First-principles data

[r²SCAN] O12 Te3 Tl2 V1 (R-3m, #166): Vzz at the Te nucleus = -16.9 ×10²¹ V/m², (Vxx − Vyy)/Vzz at the Te site = 0.24